Computed values

Crystal  Symmetry  Case  Theory  Remark  Result
Al2CO  R-3m  -  HSE  -  computed band gap 1.8 eV
tetragonal Ca2PtCu3Ge4  P-4m2  -  r²SCAN  -  states at the Fermi level per eV per atom of its element (Ca 3d) 0.34; states at the Fermi level per eV per atom of its element (Pt 5d) 0.43; states at the Fermi level per eV per atom of its element (Cu 3d) 0.14; states at the Fermi level per eV per atom of its element (Ge 4s) 0.067; states at the Fermi level per eV per atom of its element (Ge 4p) 0.47
tetragonal BaRh2Ga2  I4/mmm  -  r²SCAN  -  volume 21 Å³/atom
Nb3IrPt2  P4/mmm  -  r²SCAN  -  absorption of a small sphere in water (400 to 700 nm) 11 μm²/μm³; absorption of a small sphere in water (700 to 1350 nm) 4.3 μm²/μm³
hexagonal SrHfSi3O9  P-6c2  Sr vacancy (V_Sr)  DD-RSH-CAM  further charges may be stable  transition level above valence band (-1/-2) 2.80 eV; transition level below conduction band (-1/-2) 6.14 eV
tetragonal HfZrPd2  P4/mmm  -  r²SCAN  -  states at the Fermi level per eV per atom of its element (Hf 5d) 1.14; states at the Fermi level per eV per atom of its element (Zr 4d) 1.46; states at the Fermi level per eV per atom of its element (Pd 4d) 0.32
PtSe2  R-3m  electrons  r²SCAN + SOC  The undoped crystal's own electrons and holes change the coefficient by 10 μV/K or more up to 10¹⁹ per cm³ at 600 K and up to 10²⁰ at 900 K, and the second set's often at heavier doping and lower temperature too. Those values hang on the gap, and on giving electrons and holes the same relaxation time. r2SCAN usually makes a gap too narrow. HSE06 gives these bands a gap of 0.76 eV  highest power factor over relaxation time (300 K) 29 ×10¹⁰ W/(m K² s); highest power factor over relaxation time (600 K) 81 ×10¹⁰ W/(m K² s); highest power factor over relaxation time (900 K) 140 ×10¹⁰ W/(m K² s)
NaCl-type cadmium selenide  -  Bi-on-Se substitution (Bi_Se), 1-in-16 replacement  r²SCAN  -  lattice constant a 5.730 Å; mean distance from the doped site to its 6 nearest neighbours 2.988 Å; change in volume per atom 2.375 %
cubic Ni3Ge(100)/orthorhombic Bi2GeO5(100)  -  -  r²SCAN+rVV10  this method failed a lab check: work of separation  work of separation 2.18 J/m²
tetragonal MnZn3Te4  P-42m  -  GGA-PBEsol  -  lattice constant a 6.104 Å; lattice constant c 6.077 Å
triclinic C14H18N2Ni2O14  P-1  -  r²SCAN+U+rVV10  -  electron density of states mass 16 m_e; effective density of conduction states at 300 K 1.6e+21 per cm³; distance to the next conduction band of its spin 0.45 eV; hole mass 15 m_e; hole mass within layers 13 m_e; hole density of states mass 7.8 m_e
orthorhombic MnHfSb2O8  Cmmm  -  r²SCAN+U  -  computed band gap 0.9 eV
orthorhombic perovskite CaMnO3(010)/orthorhombic ZnGeN2(010)  -  -  r²SCAN+rVV10  -  work of separation 2.93 J/m²; shortest distance across 1.86 Å; interface dipole 0.850 eV
tetragonal Ca2NiPt4Ge3  P-4m2  -  r²SCAN  -  field gradient Vzz (Ca) 1.24 ×10²¹ V/m²; field gradient's asymmetry (Ca) 0.39; quadrupole coupling size (Ca) 1.22 MHz; highest NQR line (Ca) 0.258 MHz; field gradient Vzz (Ni) -3.61 ×10²¹ V/m²; field gradient's asymmetry (Ni) 0.00
triclinic C10H8CoN6O4S2  P-1  -  r²SCAN+rVV10  -  mean Bader basin volume (Co) 8.8 Å³; mean Bader basin volume (C) 10.1 Å³; mean Bader basin volume (O) 13.7 Å³; mean Bader basin volume (N) 12.0 Å³; mean Bader basin volume (H) 4.9 Å³; mean Bader basin volume (S) 30.0 Å³
orthorhombic Hf2Mn5B4  Fmmm  -  r²SCAN  -  volume 11 Å³/atom